DFT results

With hybrid DFT (HSE06), we obtain for In2SrBaN2 (Imma) a unit-cell volume (24 atoms) of 537.7 Å³ and a volume per atom of 22.40 Å³.